Simulation summary

HfZrTa2Ge2 (space group I4mm) was studied in r2SCAN+SOC, where its unit cell volume equals 221.0 Å³ and its number of formula units Z equals 2.
LiMg<sub>2</sub>Al<sub>2</sub>PTe<sub>4</sub> (space group #14) was studied in r2SCAN meta-GGA, where its volume of the unit cell (Z = 4) equals 1180 Å³.
Within SevenNet-l3i5 (machine-learned potential), cubic zirconium nitride is found to have a volume of the unit cell of 98.26 Å³ and a number of formula units Z of 4.
SiGe (space group #194) was studied in MS2, where its unit cell volume equals 70.12 Å³ and its number of formula units Z equals 2.
Cd<sub>3</sub>ZnTe<sub>4</sub> (space group #65) was studied in PET-MAD-S 1.6 (machine-learned potential), where its unit cell volume equals 440.2 Å³ and its number of formula units Z equals 2.
Within rVV10, SnPt<sub>2</sub>STe<sub>4</sub>Se (space group #8) is found to have a unit cell volume (18 atoms) of 477.6 Å³ and a volume per atom of 26.54 Å³.
Zr<sub>4</sub>C<sub>3</sub>N (space group #166) was studied in r2SCAN meta-GGA, where its unit cell volume (hexagonal axes) equals 308.4 Å³ and its number of formula units Z equals 3.
Within HSE06 hybrid DFT, Rb<sub>2</sub>BaPb<sub>2</sub>UO<sub>9</sub> (space group #164) is found to have a unit cell volume (15 atoms) of 232.9 Å³.
Li<sub>4</sub>Cl<sub>3</sub>Br (space group #166) was studied in DFT-LDA, where its unit cell volume (hexagonal axes) equals 393.8 Å³ and its number of formula units Z equals 3.
LaCo<sub>2</sub>Ge<sub>2</sub> (space group #139) was studied in r2SCAN meta-GGA, where its volume of the unit cell (Z = 2) equals 173.4 Å³.
tetragonal zircon bismuth vanadate was studied in SevenNet-0 (machine-learned potential), where its unit cell volume equals 357.5 Å³, its number of formula units Z equals 4 and its volume per atom equals 14.89 Å³.
V<sub>5</sub>Ru<sub>4</sub>Pt (space group #123) was studied in r2SCAN meta-GGA, where its cell volume V equals 137.9 Å³ and its number of atoms in the cell equals 10.
Rb3In2Bi3 (space group Cmcm) was studied in r2SCAN+rVV10, where its cell volume (32 atoms) equals 1223 Å³.
In<sub>4</sub>Sb<sub>3</sub>P (space group #215) was studied in DFT (PBEsol), where its unit cell volume equals 259.8 Å³, its number of atoms in the cell equals 8 and its volume per atom equals 32.48 Å³.
Within r2SCAN meta-GGA, RbHgScF6 (space group P312) is found to have a unit cell volume (9 atoms) of 173.0 Å³ and a volume per atom of 19.22 Å³.
Within r2SCAN+U, lithium magnesium borate (space group #174) is found to have a cell volume (Z = 3) of 169.6 Å³.
Cs<sub>6</sub>AgAuO<sub>2</sub> (space group #187) was studied in TM, where its unit cell volume (10 atoms) equals 369.6 Å³ and its volume per atom equals 36.96 Å³.
VMnAl (space group I4mm) was studied in r2SCAN meta-GGA, where its volume of the conventional unit cell equals 83.52 Å³ and its number of atoms in the cell equals 6.
Within r2SCAN meta-GGA, YSb<sub>5</sub>O<sub>14</sub> (space group #62) is found to have a cell volume V (Z = 4) of 1182 Å³.
Within r2SCAN+D3(BJ), Zr2NbPtS8 (space group Imm2) is found to have a volume of the conventional unit cell of 501.7 Å³, a number of atoms in the cell of 24 and a volume per atom of 20.91 Å³.
SrAl2Y (space group Fm-3m) was studied in TPSS, where its cell volume (Z = 4) equals 417.5 Å³ and its volume per atom equals 26.09 Å³.
Na<sub>2</sub>Ba<sub>2</sub>BiSb (space group #115) was studied in PET-MAD-S 1.6 (machine-learned potential), where its unit cell volume equals 507.5 Å³, its number of atoms in the cell equals 12 and its volume per atom equals 42.29 Å³.
KTl2UI6 (space group R3) was studied in r2SCAN+U, where its unit cell volume (hexagonal axes, 30 atoms) equals 1470 Å³ and its volume per atom equals 49.00 Å³.
Within r2SCAN meta-GGA, Nb<sub>14</sub>WAl (space group #123) is found to have a volume of the conventional unit cell of 284.0 Å³ and a number of formula units Z of 1.
LiSc<sub>2</sub>Ir (space group #123) was studied in r2SCAN meta-GGA, where its cell volume V equals 69.60 Å³ and its number of atoms in the cell equals 4.
KFeVO<sub>4</sub> (space group #63) was studied in PBE+U, where its volume of the conventional unit cell equals 403.2 Å³, its number of formula units Z equals 4 and its volume per atom equals 14.40 Å³.
LiAuH<sub>2</sub>O<sub>2</sub> (space group #6) was studied in DFT (PBEsol), where its volume of the conventional unit cell (Z = 1) equals 60.69 Å³.
Li<sub>2</sub>Co<sub>3</sub>TaO<sub>8</sub> (space group #166) was studied in MACE-MPA-0 (machine-learned potential), where its unit-cell volume (hexagonal axes) equals 429.7 Å³ and its number of formula units Z equals 3.
Li2MnCrO4 (space group C2/c) was studied in r2SCAN meta-GGA, where its unit cell volume equals 284.2 Å³ and its number of atoms in the cell equals 32.
Sr<sub>2</sub>SI<sub>2</sub> (space group #166) was studied in SevenNet-0+D3(BJ) (machine-learned potential), where its cell volume V (hexagonal axes) equals 543.8 Å³, its number of atoms in the cell equals 15 and its volume per atom equals 36.25 Å³.
Gd<sub>4</sub>IrTe<sub>3</sub> (space group #11) was studied in r2SCAN+rVV10, where its unit cell volume (Z = 2) equals 454.6 Å³ and its volume per atom equals 28.41 Å³.
Within PET-MAD-S 1.6+D3(BJ) (machine-learned potential), Hf<sub>2</sub>Sn<sub>3</sub>S<sub>9</sub>Se (space group #8) is found to have a volume of the unit cell (30 atoms) of 692.6 Å³ and a volume per atom of 23.09 Å³.